SmMoO$_4$Cl [C2/m] by r²SCAN → electron Fröhlich coupling constant 3.76, e⁻ polaron binding energy 187 meV, polaron mass for electrons 3.4 m₀, mean energy of the longitudinal polar phonons 47 meV